Hf<sub>3</sub>ZrGaSi (C2, No. 5) by r2SCAN+SOC => cell volume V 230.9 Å³, number of atoms in the cell 12
Ba<sub>2</sub>SrMg<sub>2</sub>As<sub>4</sub> (C2/m, No. 12) by r2SCAN+SOC => cell volume V (18 atoms) 514.7 Å³, volume per atom 28.59 Å³
Sc<sub>5</sub>Bi<sub>4</sub>Se (I4/mmm, No. 139) by MACE-MPA-0 (machine-learned potential) => cell volume V 521.0 Å³, number of atoms in the cell 20
Ir<sub>8</sub>Zn<sub>4</sub>GaSi<sub>3</sub> (P4/mmm, No. 123) by r2SCAN => cell volume V (16 atoms) 213.8 Å³, volume per atom 13.36 Å³
Nb<sub>2</sub>CN (Cmmm, No. 65) by PET-MAD-S 1.6 (machine-learned potential) => cell volume V (Z = 6) 267.9 Å³
Ba<sub>2</sub>ZnBi<sub>5</sub> (I4mm, No. 107) by r2SCAN+rVV10 => cell volume V (Z = 2) 545.9 Å³
MgYPd (Pnma) by PBEsol => cell volume V (12 atoms) 252.5 Å³, volume per atom 21.04 Å³
PbMn<sub>2</sub>ThO<sub>6</sub> (Pmc2<sub>1</sub>, No. 26) by r2SCAN+rVV10 => cell volume V (20 atoms) 240.0 Å³, volume per atom 12.00 Å³
RbAu2P (Cmcm) by r2SCAN+rVV10 => cell volume V 451.7 Å³, number of atoms in the cell 16, volume per atom 28.23 Å³
TaPt<sub>2</sub> (Cmcm, No. 63) by PBEsol => cell volume V (12 atoms) 190.2 Å³
Cs4Rb2SbP (P-6m2) by r2SCAN0 => cell volume V (8 atoms) 387.1 Å³, volume per atom 48.39 Å³
CuIn<sub>4</sub>AlTe<sub>8</sub> (P-42m, No. 111) by r2SCAN+rVV10+SOC => cell volume V (Z = 1) 469.5 Å³
Pb<sub>2</sub>ZrRuO<sub>6</sub> (I4/m, No. 87) by PBE => cell volume V 269.8 Å³, number of formula units Z 2
Sc<sub>3</sub>InAl<sub>2</sub>N<sub>6</sub> (P-3m1, No. 164) by r2SCAN => cell volume V 126.7 Å³, number of atoms in the cell 12, volume per atom 10.55 Å³
In<sub>3</sub>Al<sub>3</sub>As<sub>2</sub>PBi<sub>3</sub> (Cm, No. 8) by PET-OMat-S+D3(BJ) (machine-learned potential) => cell volume V (Z = 2) 713.5 Å³
Zr<sub>3</sub>AlC (Pm-3m, No. 221) by r2SCAN => cell volume V (Z = 1) 92.28 Å³